With LDA, we obtain for Cs4BeBi2 (R-3m, rhombohedral) a cell volume V (hexagonal axes) of 993.2 Å³ and a number of atoms in the cell of 21. Calculations on CsRbK2Au2Sb2 (Pm, monoclinic) with MACE-MPA-0 (machine-learned potential) yield a conventional cell volume of 305.2 Å³ and a number of formula units Z of 1. With OFR2, we obtain for HfZn3Ga3 (R-3m, rhombohedral) a unit cell volume (hexagonal axes, 21 atoms) of 364.1 Å³. With PBEsol, we obtain for ScTiAg2 (Pmma, orthorhombic) a unit-cell volume of 143.8 Å³ and a number of formula units Z of 2. With r2SCAN, we obtain for Sr2Ga5Sn (Cmcm, orthorhombic) a volume of the unit cell (32 atoms) of 765.4 Å³. With PBEsol, we obtain for LaNb2Ru3 (P4/mmm, tetragonal) a unit cell volume (6 atoms) of 104.9 Å³. With PET-OMat-S (machine-learned potential), we obtain for Co6Ge2Si (P-6, hexagonal) a unit cell volume of 103.5 Å³, a number of atoms in the cell of 9 and a volume per atom of 11.50 Å³. Calculations on Ti2Sn3S6Se4 (C2/m, monoclinic) with rVV10 yield a volume of the conventional unit cell of 715.9 Å³ and a number of formula units Z of 2. Calculations on KHoS2 (R-3m, rhombohedral) with r2SCAN (remark: not the ground state) yield a unit-cell volume (hexagonal axes, 12 atoms) of 307.6 Å³. Calculations on marcasite-type ruthenium diarsenide with r²SCAN+rVV10 yield a cell volume V of 100.3 Å³ and a number of formula units Z of 2. Calculations on Lu3BiO6 (Ia-3, cubic) with r2SCAN yield a cell volume V of 1173 Å³ and a number of formula units Z of 8. With r2SCAN, we obtain for Ca2PdZn2 (C2/m, monoclinic) a unit-cell volume (10 atoms) of 217.8 Å³. Calculations on Ta2RuAl (I4/mmm, tetragonal) with PBEsol yield a unit-cell volume (8 atoms) of 126.0 Å³. Calculations on Ba3Sc2ZrS5O4 (P1) with PBEsol yield a unit cell volume of 300.6 Å³ and a number of formula units Z of 1. With r2SCAN, we obtain for TaRh6In5 (Cmmm, orthorhombic) a unit cell volume (24 atoms) of 393.4 Å³. Calculations on Lu5Ir3 (P63/mcm) with r2SCAN yield a unit cell volume of 345.1 Å³ and a number of formula units Z of 2.